First-principles data

r2SCAN, of the electrons alone, at long wavelengths run on β-NbO₅P (space group P2₁/c, #14) finished: refractive index = 1.967, birefringence δ = 0.098
PBE run on Ru₂SmSiC (space group Cmcm, #63) finished: G-modulus = 79 GPa, Young's modulus E = 208 GPa